orthorhombic ordered Mg$_{0.5}$Zn$_{0.5}$Te (Pmc2$_{1}$, #26) by r2SCAN+rVV10 shifted to the HSE06 gap => refractive index n$_{a}$ at 589 nm 2.68, index of refraction for b-polarized light (589 nm) 2.65, RI at 589 nm (along c) 2.67
tetragonal In$_{5}$AgTe$_{4}$Se$_{4}$ (P$\bar{4}$2m, #111) by r2SCAN+rVV10 shifted to the HSE06 gap => n$_{o}$(589 nm) 3.17, RI at 589 nm (along c) 3.35
C3H9Cl2CuNO2 (P21/c) by r2SCAN+rVV10 shifted to the HSE06 gap => refractive index at 589 nm in a direction 47° from the a axis 1.57, n (λ = 589 nm, E at 38° to c) 1.71, index of refraction for b-polarized light (589 nm) 1.71
CNS2F5 (P-1) by r2SCAN+rVV10 shifted to the HSE06 gap => refractive index at 589 nm in a direction 32° from the a axis 1.48, n (λ = 589 nm, E at 28° to c) 1.51, index of refraction at 589 nm along a principal axis tilted 36° from b 2.09
K2TlAsCl6 (R3) by r2SCAN shifted to the HSE06 gap + SOC => n$_{o}$(589 nm) 2.15, RI at 589 nm (along c) 2.12
triclinic C$_{12}$H$_{9}$NO$_{3}$ (P$\bar{1}$, #2) by r2SCAN+rVV10 shifted to the HSE06 gap => refractive index at 589 nm in a direction 46° from the a axis 1.54, index of refraction at 589 nm along a principal axis tilted 39° from b 1.89, n (λ = 589 nm, E at 44° to c) 2.67
rhombohedral Mn$_{5}$MgO$_{7}$F (R3m, #160) by r2SCAN+U shifted to the HSE06 gap => n$_{o}$(589 nm) 2.26, RI at 589 nm (along c) 2.14
BaCdBiF (P4/nmm) by r2SCAN+rVV10 shifted to the HSE06 gap => n$_{o}$(589 nm) 4.13, RI at 589 nm (along c) 3.45
tetragonal sodium actinium oxide (NaAcO$_{2}$) (I4$_{1}$/amd, #141) by r2SCAN shifted to the HSE06 gap => n$_{o}$(589 nm) 1.86, RI at 589 nm (along c) 1.90
hexagonal phosphorus(V) fluoride (PF$_{5}$) (P6$_{3}$/mmc, #194) by r2SCAN+rVV10 shifted to the HSE06 gap => n$_{o}$(589 nm) 1.36, RI at 589 nm (along c) 1.37
Sr6CuRu2O12 (C2/m) by r2SCAN shifted to the HSE06 gap => index of refraction at 589 nm for light polarized perpendicular to the ab-plane 2.27, index of refraction for b-polarized light (589 nm) 2.49, refractive index n$_{a}$ at 589 nm 2.50
CaSbCl6 (C2/m) by r2SCAN+rVV10 shifted to the HSE06 gap => n (λ = 589 nm, E at 29° to c) 1.82, refractive index at 589 nm in a direction 12° from the a axis 1.89, index of refraction for b-polarized light (589 nm) 2.05
GdBiO2S (P3m1) by r2SCAN shifted to the HSE06 gap => n$_{o}$(589 nm) 2.68, RI at 589 nm (along c) 2.75
triclinic C$_{4}$H$_{6}$F$_{4}$Li$_{2}$N$_{2}$O$_{11}$S$_{4}$ (P$\bar{1}$, #2) by r2SCAN+rVV10 shifted to the HSE06 gap => n (λ = 589 nm, E at 52° to c) 1.51, index of refraction at 589 nm along a principal axis tilted 49° from b 1.55, refractive index at 589 nm in a direction 23° from the a axis 1.57
monoclinic cesium praseodymium samarium selenide (Cs$_{2}$PrSmSe$_{4}$) (P2/m, #10) by r2SCAN+rVV10 shifted to the HSE06 gap => index of refraction at 589 nm for light polarized perpendicular to the ab-plane 2.37, index of refraction for b-polarized light (589 nm) 2.50, refractive index n$_{a}$ at 589 nm 2.50
orthorhombic ZrIBr$_{2}$ (Ama2, #40) by r2SCAN+rVV10 shifted to the HSE06 gap => refractive index n$_{a}$ at 589 nm 0.30, index of refraction for b-polarized light (589 nm) 2.16, RI at 589 nm (along c) 2.22